ordered Sr0.5Ca1.5Sn in Pmc21 was studied in r²SCAN, where its nearest neighbours (Ca–Sn) equals 3.14 Å and its nearest neighbours (Sr–Sn) equals 3.43 Å.

ZnCa2Sb2 in Pnma was studied in r2SCAN+rVV10, where its nearest neighbours (Zn–Sb) equals 2.70 Å and its nearest neighbours (Ca–Sb) equals 3.10 Å.

vanadium monoboride in Pnma was studied in r²SCAN, where its nearest neighbours (B–B) equals 1.79 Å and its nearest neighbours (V–B) equals 2.22 Å.

Within r2SCAN+rVV10, Pr(NO3)3·6H2O in P-1 is found to have a nearest neighbours (H–O) of 0.97 Å, a nearest neighbours (N–O) of 1.22 Å and a nearest neighbours (Pr–O) of 2.43 Å.

Bi6Zr5Sc5 in Amm2 was studied in r²SCAN, where its nearest neighbours (Sc–Bi) equals 2.91 Å, its nearest neighbours (Zr–Bi) equals 2.95 Å and its nearest neighbours (Zr–Zr) equals 2.95 Å.

manganese disulfate in C2/m was studied in r2SCAN+U+rVV10, where its nearest neighbours (S–O) equals 1.42 Å and its nearest neighbours (Mn–O) equals 1.91 Å.

Within r2SCAN+U, FeThF6 in I4/mmm is found to have a nearest neighbours (Fe–F) of 2.02 Å and a nearest neighbours (Th–F) of 2.22 Å.

Within r²SCAN, GaIr2Nb2Sb in I-42d is found to have a nearest neighbours (Nb–Ir) of 2.59 Å, a nearest neighbours (Ir–Ga) of 2.63 Å and a nearest neighbours (Ir–Sb) of 2.66 Å.